First-principles data

compound	space group	functional	remark	calculated band gap [eV]
tetragonal Fr$_{2}$NbAtBr$_{5}$	I4mm, tetragonal	HSE06	-	1.2
trigonal NbSeS	P$\bar{3}$m1, trigonal	HSE06	-	0.0
C30H32N2O2	P-1	DD-RSH-CAM	-	2.2
orthorhombic SrIrIn	Pnma, orthorhombic	TM	-	0.0
orthorhombic Dy(SeO$_{3}$)Cl	Pnma, orthorhombic	HSE06	4f levels left out	6.0
orthorhombic NiTiTe$_{2}$	Pmna, orthorhombic	HSE06	-	0.0
orthorhombic LiO$_{2}$	Immm, orthorhombic	HSE06	-	0.2
orthorhombic AgHfF$_{5}$	Immm, orthorhombic	HSE06	-	4.8